Calculated properties

When La6Pd2N (P2_1/c) is calculated with r2SCAN meta-GGA, the electron count per formula unit in the interstitial region is 0.11.